cerium iron boride (Ce₅Fe₂B₆) [R3̄m] was studied in HISS, where its density of states within about 0.4 eV of the Fermi level equals 0.477 states/eV per atom.